Computed values

Q: What does r2SCAN+rVV10 give for Rb$_4$OsN$_3$ (space group P$\bar{1}$, no. 2)?
A: The calculated direct gap E$_g$^dir is 0.41 eV and the calculated electronic band gap E$_g$ with SOC included is 0.40 eV.

Task: estimate the HSE06 result for Bi$_2$O(SO$_4$)$_2$ (space group P$\bar{1}$, no. 2).
Answer: calculated direct gap E$_g$^dir 5.20 eV, calculated electronic band gap E$_g$ with SOC included 4.34 eV and calculated lowest direct energy gap with spin–orbit effects 4.34 eV

Task: estimate the HSE06 result for ordered In$_{0.75}$Ga$_{0.25}$N (space group Cm, no. 8).
Answer: calculated direct gap E$_g$^dir 1.01 eV and calculated electronic band gap E$_g$ with SOC included 1.01 eV

Q: What does r2SCAN give for AgTaS$_3$ (space group Pnma, no. 62)?
A: The calculated direct gap E$_g$^dir is 0.83 eV and the calculated electronic band gap E$_g$ with SOC included is 0.82 eV.

Task: estimate the r2SCAN result for AlSi$_2$C$_2$N (space group P6$_3$mc, no. 186).
Answer: calculated direct gap E$_g$^dir 4.77 eV

Q: What does r2SCAN+U give for BaLaCuCoO$_5$ (space group P4mm, no. 99)?
A: The calculated direct gap E$_g$^dir is 1.41 eV.

Q: What does HSE06 give for FrAsP$_2$O$_8$ (space group P$\bar{3}$, no. 147)?
A: The calculated direct gap E$_g$^dir is 5.56 eV, the calculated electronic band gap E$_g$ with SOC included is 5.35 eV and the calculated lowest direct energy gap with spin–orbit effects is 5.52 eV.

Task: estimate the HSE06 result for AgNiAuF$_6$ (space group P$\bar{3}$1c, no. 163).
Answer: calculated direct gap E$_g$^dir 1.60 eV and calculated electronic band gap E$_g$ with SOC included 1.54 eV